Calculated properties

r²SCAN+rVV10 run on NaHoS₂(0001) covered by CdTe(110), fit 2 finished: work of separation = 0.211 J/m², shortest distance across = 3.12 Å, interface dipole = 0.769 eV